Calculated properties

| formula | symmetry | functional | result |
|---|---|---|---|
| GaInAg$_{2}$Te$_{2}$Se$_{2}$ | C2, #5 | r2SCAN+rVV10 | volume of the conventional unit cell 460.8 Å³; number of atoms in the cell 16 |
| Al$_{2}$ZnSe$_{4}$ | P$\bar{4}$2m, #111 | DFT-r2SCAN | volume of the conventional unit cell 167.2 Å³; number of formula units Z 1 |
| Al$_{7}$Cu$_{2}$Ba$_{3}$ | R$\bar{3}$m, #166 | DFT-r2SCAN | volume of the conventional unit cell (hexagonal axes) 811.4 Å³; number of atoms in the cell 36 |
| AlHg$_{2}$CuSe$_{2}$S$_{2}$ | Fmm2, #42 | DFT-PBEsol | volume of the conventional unit cell (Z = 4) 737.5 Å³ |
| GaInSe$_{3}$ | Cc, #9 | HSEsol | volume of the conventional unit cell (20 atoms) 532.3 Å³; volume per atom 26.62 Å³ |
| ZrTi$_{2}$Sr$_{3}$O$_{9}$ | P4/mmm, #123 | rigid-ion Morse (force field) | volume of the conventional unit cell 194.1 Å³; number of formula units Z 1 |
| Ra4Bi2O | I4/mmm | DFT-HSE06 | volume of the conventional unit cell 570.5 Å³; number of formula units Z 2; volume per atom 40.75 Å³ |
| GaPt$_{6}$Nb | P4/mmm, #123 | DFT-r2SCAN | volume of the conventional unit cell (Z = 1) 122.8 Å³ |
| YAu2Al2 | I4/mmm | MS-B86bl | volume of the conventional unit cell 197.0 Å³; number of atoms in the cell 10 |
| Co$_{2}$SrAs$_{2}$ | I4/mmm, #139 | DFT-PBEsol | volume of the conventional unit cell 175.7 Å³; number of formula units Z 2; volume per atom 17.57 Å³ |
| TiZrCSb | P$\bar{6}$m2, #187 | DFT-r2SCAN | volume of the conventional unit cell 131.6 Å³; number of atoms in the cell 8; volume per atom 16.45 Å³ |
| Al$_{2}$GaInSb$_{4}$ | P3m1, #156 | PET-MAD-S 1.6 (machine-learned potential) | volume of the conventional unit cell 245.5 Å³; number of atoms in the cell 8; volume per atom 30.68 Å³ |
| AlHf$_{2}$C | R$\bar{3}$m, #166 | DFT-r2SCAN | volume of the conventional unit cell (hexagonal axes, Z = 3) 198.4 Å³ |
| Y$_{2}$GeC | R$\bar{3}$m, #166 | DFT-r2SCAN | volume of the conventional unit cell (hexagonal axes) 249.6 Å³; number of atoms in the cell 12 |
| CdAs$_{2}$ | P$\bar{3}$m1, #164 | MACE-MPA-0 (machine-learned potential) | volume of the conventional unit cell 70.01 Å³; number of atoms in the cell 3; volume per atom 23.34 Å³ |
| Ba2SrPd6Sn3 | C2/m | BLYP | volume of the conventional unit cell (Z = 2) 655.7 Å³; volume per atom 27.32 Å³ |